Computed values

HISS predicts that Ag3SeF2 in Immm (remark: doubtful: it relaxed to a cell whose proportions differ from the given one's by over 8%) has a volume of the unit cell (Z = 2) of 203.6 Å³ and a volume per atom of 16.97 Å³. PBE predicts that RbLiTa2O6 in Amm2, #38 has a volume of the unit cell (20 atoms) of 262.2 Å³.